First-principles data

Zn23Zr6As [Fm-3m] by DFT (r2SCAN) → shortest Zn–Zn bond length 2.51 Å, nearest-neighbour bond length d(Zr–As) 2.61 Å
PuCuBaSe3 [Cmcm] by r²SCAN+rVV10 → nearest-neighbour bond length d(Cu–Se) 2.45 Å, nearest-neighbour bond length d(Pu–Se) 2.86 Å, nearest-neighbour bond length d(Ba–Se) 3.24 Å
Ni15Fe4Ti [P4/mmm] by DFT (r2SCAN) → nearest-neighbour bond length d(Fe–Ni) 2.48 Å, shortest Ni–Ni bond length 2.48 Å, nearest-neighbour bond length d(Ti–Ni) 2.49 Å
MoTiMnO6 [P4_2nm] by r²SCAN+U → nearest-neighbour bond length d(Mo–O) 1.90 Å, nearest-neighbour bond length d(Ti–O) 1.92 Å, nearest-neighbour bond length d(Mn–O) 1.93 Å
Ag6BaSe4 [I4/mmm] by DFT (r2SCAN) → nearest-neighbour bond length d(Ag–Se) 2.77 Å, nearest-neighbour bond length d(Ba–Se) 3.47 Å
TaTiYO6 [P2_1/c] by DFT (r2SCAN) → nearest-neighbour bond length d(Ti–O) 1.76 Å, nearest-neighbour bond length d(Ta–O) 1.84 Å, nearest-neighbour bond length d(Y–O) 2.27 Å
AlScF6 [Fm-3m] by DFT (r2SCAN) → nearest-neighbour bond length d(Al–F) 1.80 Å, nearest-neighbour bond length d(Sc–F) 2.01 Å
InMgLa [P-62m] by DFT (r2SCAN) → nearest-neighbour bond length d(Mg–In) 3.05 Å, nearest-neighbour bond length d(La–In) 3.36 Å
Th2TlRb3S6 [C2/m] by r²SCAN+rVV10 → nearest-neighbour bond length d(Th–S) 2.62 Å, nearest-neighbour bond length d(Tl–S) 3.14 Å, nearest-neighbour bond length d(Rb–S) 3.19 Å
Al3Zn [Cmmm] by DFT (r2SCAN) → shortest Al–Al bond length 2.80 Å, nearest-neighbour bond length d(Zn–Al) 2.80 Å
PtPdMg [Pnma] by DFT (r2SCAN) → nearest-neighbour bond length d(Mg–Pd) 2.70 Å, shortest Pt–Pt bond length 2.73 Å
Ir2TiMg [Fm-3m] by DFT (r2SCAN) → nearest-neighbour bond length d(Mg–Ir) 2.66 Å, nearest-neighbour bond length d(Ti–Ir) 2.66 Å
C30H24MnN4O8 [P-1] by r²SCAN+rVV10 → nearest-neighbour bond length d(Mn–O) 2.15 Å
Ca2Pt3Ge2 [C2/m] by DFT (r2SCAN) → nearest-neighbour bond length d(Pt–Ge) 2.53 Å, nearest-neighbour bond length d(Ca–Ge) 3.00 Å
Ba2Pt2Cu [Immm] by DFT (r2SCAN) → nearest-neighbour bond length d(Pt–Cu) 2.66 Å, nearest-neighbour bond length d(Ba–Pt) 3.28 Å
RbCaCl3 [I4/mcm] by r²SCAN+rVV10 → nearest-neighbour bond length d(Ca–Cl) 2.69 Å, nearest-neighbour bond length d(Rb–Cl) 3.34 Å
Na4NiP2O7F2 [Imma] by r²SCAN+U → nearest-neighbour bond length d(P–O) 1.51 Å, nearest-neighbour bond length d(Ni–F) 1.98 Å, nearest-neighbour bond length d(Na–F) 2.11 Å, nearest-neighbour bond length d(Na–O) 2.30 Å
Sr2LaAu6 [P6/mmm] by DFT (r2SCAN) → shortest Au–Au bond length 2.74 Å, nearest-neighbour bond length d(La–Au) 3.34 Å, nearest-neighbour bond length d(Sr–Au) 3.35 Å
Mg7Si2O14H6 phase A by DFT (r2SCAN) → nearest-neighbour bond length d(H–O) 0.97 Å, nearest-neighbour bond length d(Si–O) 1.62 Å, nearest-neighbour bond length d(Mg–O) 2.00 Å
WTiO4 [P2/m] by r²SCAN+U → nearest-neighbour bond length d(Ti–O) 1.93 Å, nearest-neighbour bond length d(W–O) 1.98 Å
Na4Sc3PuS8 [R-3m] by DFT (r2SCAN) → nearest-neighbour bond length d(Sc–S) 2.61 Å, nearest-neighbour bond length d(Pu–S) 2.74 Å, nearest-neighbour bond length d(Na–S) 2.80 Å
KRb2SbBr6 [P2_1/c] by r²SCAN+rVV10 → nearest-neighbour bond length d(Sb–Br) 2.80 Å, nearest-neighbour bond length d(K–Br) 3.15 Å, nearest-neighbour bond length d(Rb–Br) 3.40 Å
C8H18Cd2Cl4N2O6 [P2_1/c] by r²SCAN+rVV10 → nearest-neighbour bond length d(Cd–Cl) 2.55 Å
Au2Pd6Nb [P4_2/mnm] by DFT (r2SCAN) → nearest-neighbour bond length d(Nb–Pd) 2.74 Å, nearest-neighbour bond length d(Pd–Au) 2.75 Å